HfNiCuAl in P6₃mc, hexagonal
functional: r²SCAN
principal EFG component Vzz at the Al site: 4.17 ×10²¹ V/m²
aluminum electric field gradient (EFG) asymmetry parameter: 0.00
size of the Al NMR quadrupolar coupling CQ: 14.8 MHz
highest ν_NQR(Al): 4.43 MHz

Sc₆Ir₅In in Immm, orthorhombic
functional: r²SCAN
principal EFG component Vzz at the In site: -2.55 ×10²¹ V/m²
indium electric field gradient (EFG) asymmetry parameter: 0.26
size of the In NMR quadrupolar coupling CQ: 47.5 MHz
highest ν_NQR(In): 7.88 MHz

La₂ZnSnSe₅ in Cmc2₁, orthorhombic
functional: r2SCAN+rVV10
principal EFG component Vzz at the Zn site: 4.19 ×10²¹ V/m²
zinc electric field gradient (EFG) asymmetry parameter: 0.06
size of the Zn NMR quadrupolar coupling CQ: 12.4 MHz
highest ν_NQR(Zn): 3.71 MHz
principal EFG component Vzz at the Sn site: -1.74 ×10²¹ V/m²
tin electric field gradient (EFG) asymmetry parameter: 0.02

Y₅Al₂ in Ibam, orthorhombic
functional: r²SCAN
principal EFG component Vzz at the Al site: 0.67 ×10²¹ V/m²
aluminum electric field gradient (EFG) asymmetry parameter: 0.48
size of the Al NMR quadrupolar coupling CQ: 2.39 MHz
highest ν_NQR(Al): 0.689 MHz

AuSn₂Te in R3m, rhombohedral
functional: r2SCAN+rVV10
principal EFG component Vzz at the Te site: 12.9 ×10²¹ V/m²
tellurium electric field gradient (EFG) asymmetry parameter: 0.00

Ca₂LaRh₉ in R3̄m, rhombohedral
functional: r²SCAN
principal EFG component Vzz at the Ca site: 0.56 ×10²¹ V/m²
calcium electric field gradient (EFG) asymmetry parameter: 0.00
size of the Ca NMR quadrupolar coupling CQ: 0.551 MHz
highest ν_NQR(Ca): 0.118 MHz
principal EFG component Vzz at the La site: 7.52 ×10²¹ V/m²
lanthanum electric field gradient (EFG) asymmetry parameter: 0.00

Np2BrF6 in C2/m
functional: r2SCAN+U
principal EFG component Vzz at the Br site: 24.5 ×10²¹ V/m²
bromine electric field gradient (EFG) asymmetry parameter: 0.25
size of the Br NMR quadrupolar coupling CQ: 183 MHz
highest ν_NQR(Br): 92.4 MHz

RaBrCl in Pnma, orthorhombic
functional: r2SCAN+rVV10
principal EFG component Vzz at the Cl site: 1.55 ×10²¹ V/m²
chlorine electric field gradient (EFG) asymmetry parameter: 0.09
size of the Cl NMR quadrupolar coupling CQ: 3.07 MHz
highest ν_NQR(Cl): 1.54 MHz

Co₇Ru in Fm3̄m, cubic
functional: r²SCAN
principal EFG component Vzz at the Ru site: 0.00 ×10²¹ V/m²

Na₂WTe₄O₁₂ in C2/c, monoclinic
functional: r²SCAN
principal EFG component Vzz at the Na site: 1.00 ×10²¹ V/m²
sodium electric field gradient (EFG) asymmetry parameter: 0.67
size of the Na NMR quadrupolar coupling CQ: 2.52 MHz
highest ν_NQR(Na): 1.35 MHz
principal EFG component Vzz at the W site: -9.77 ×10²¹ V/m²
tungsten electric field gradient (EFG) asymmetry parameter: 0.60

CaAgAuSi₂ in I4̄m2, tetragonal
functional: r²SCAN
principal EFG component Vzz at the Ca site: 0.43 ×10²¹ V/m²
calcium electric field gradient (EFG) asymmetry parameter: 0.00
size of the Ca NMR quadrupolar coupling CQ: 0.426 MHz
highest ν_NQR(Ca): 0.091 MHz
principal EFG component Vzz at the Ag site: -1.52 ×10²¹ V/m²
silver electric field gradient (EFG) asymmetry parameter: 0.00

BaCrCl4 in C2/m
functional: r2SCAN+U+rVV10
principal EFG component Vzz at the Ba site: -2.16 ×10²¹ V/m²
barium electric field gradient (EFG) asymmetry parameter: 0.05
size of the Ba NMR quadrupolar coupling CQ: 12.3 MHz
highest ν_NQR(Ba): 6.16 MHz
principal EFG component Vzz at the Cr site: -0.21 ×10²¹ V/m²
chromium electric field gradient (EFG) asymmetry parameter: 0.30

Na4CuAgP2 in C2/m
functional: r²SCAN
principal EFG component Vzz at the Na site: -0.64 ×10²¹ V/m²
sodium electric field gradient (EFG) asymmetry parameter: 0.44
size of the Na NMR quadrupolar coupling CQ: 1.60 MHz
highest ν_NQR(Na): 0.823 MHz
principal EFG component Vzz at the Cu site: -9.50 ×10²¹ V/m²
copper electric field gradient (EFG) asymmetry parameter: 0.26

YZrFe₈B₂ in P6/mmm, hexagonal
functional: r²SCAN
principal EFG component Vzz at the Y site: 5.02 ×10²¹ V/m²
yttrium electric field gradient (EFG) asymmetry parameter: 0.00
principal EFG component Vzz at the Zr site: 1.46 ×10²¹ V/m²
zirconium electric field gradient (EFG) asymmetry parameter: 0.00
size of the Zr NMR quadrupolar coupling CQ: 6.20 MHz
highest ν_NQR(Zr): 1.86 MHz

Al(OH)₂At·2H₂O in C2/c, monoclinic
functional: r2SCAN+rVV10
principal EFG component Vzz at the Al site: -1.51 ×10²¹ V/m²
aluminum electric field gradient (EFG) asymmetry parameter: 0.51
size of the Al NMR quadrupolar coupling CQ: 5.34 MHz
highest ν_NQR(Al): 1.53 MHz
principal EFG component Vzz at the At site: 13.0 ×10²¹ V/m²
astatine electric field gradient (EFG) asymmetry parameter: 0.39

SrNi4O8 in R-3m
functional: r2SCAN+U
principal EFG component Vzz at the Sr site: -17.9 ×10²¹ V/m²
strontium electric field gradient (EFG) asymmetry parameter: 0.00
size of the Sr NMR quadrupolar coupling CQ: 132 MHz
highest ν_NQR(Sr): 22.0 MHz

BaNd₂O₄ in Pnma, orthorhombic
functional: r²SCAN
principal EFG component Vzz at the Ba site: -5.68 ×10²¹ V/m²
barium electric field gradient (EFG) asymmetry parameter: 0.69
size of the Ba NMR quadrupolar coupling CQ: 32.4 MHz
highest ν_NQR(Ba): 17.4 MHz

C4H10Cl2NOP in P21/c
functional: r2SCAN+rVV10
principal EFG component Vzz at the N site: -9.18 ×10²¹ V/m²
nitrogen electric field gradient (EFG) asymmetry parameter: 0.36
size of the N NMR quadrupolar coupling CQ: 4.54 MHz
highest ν_NQR(N): 3.81 MHz

RbTlZn2Cl8 in P-1
functional: r2SCAN+rVV10
principal EFG component Vzz at the Rb site: 2.14 ×10²¹ V/m²
rubidium electric field gradient (EFG) asymmetry parameter: 0.66
size of the Rb NMR quadrupolar coupling CQ: 6.91 MHz
highest ν_NQR(Rb): 3.69 MHz
principal EFG component Vzz at the Tl site: -50.3 ×10²¹ V/m²
thallium electric field gradient (EFG) asymmetry parameter: 0.32

Ba₄SrAu₂O₈ in I4/mmm, tetragonal
functional: r²SCAN
principal EFG component Vzz at the Ba site: 15.2 ×10²¹ V/m²
barium electric field gradient (EFG) asymmetry parameter: 0.48
size of the Ba NMR quadrupolar coupling CQ: 87.0 MHz
highest ν_NQR(Ba): 45.1 MHz
principal EFG component Vzz at the Sr site: -1.93 ×10²¹ V/m²
strontium electric field gradient (EFG) asymmetry parameter: 0.00

Sr₂CoZnN in P4/mmm, tetragonal
functional: r²SCAN
principal EFG component Vzz at the Sr site: -11.2 ×10²¹ V/m²
strontium electric field gradient (EFG) asymmetry parameter: 0.38
size of the Sr NMR quadrupolar coupling CQ: 82.4 MHz
highest ν_NQR(Sr): 13.6 MHz
principal EFG component Vzz at the Co site: 0.01 ×10²¹ V/m²
principal EFG component Vzz at the Zn site: -2.25 ×10²¹ V/m²

RbOsIrP₂ in I4̄m2, tetragonal
functional: r²SCAN
principal EFG component Vzz at the Rb site: -4.02 ×10²¹ V/m²
rubidium electric field gradient (EFG) asymmetry parameter: 0.00
size of the Rb NMR quadrupolar coupling CQ: 13.0 MHz
highest ν_NQR(Rb): 6.49 MHz
principal EFG component Vzz at the P site: -4.12 ×10²¹ V/m²
phosphorus electric field gradient (EFG) asymmetry parameter: 0.76

TiIr₂ in C2/m, monoclinic
functional: r²SCAN
principal EFG component Vzz at the Ti site: 1.28 ×10²¹ V/m²
titanium electric field gradient (EFG) asymmetry parameter: 0.42
size of the Ti NMR quadrupolar coupling CQ: 7.63 MHz
highest ν_NQR(Ti): 1.61 MHz

VW2Mo in P4/mmm
functional: r²SCAN
principal EFG component Vzz at the Mo site: 0.89 ×10²¹ V/m²
molybdenum electric field gradient (EFG) asymmetry parameter: 0.00
size of the Mo NMR quadrupolar coupling CQ: 0.473 MHz
highest ν_NQR(Mo): 0.142 MHz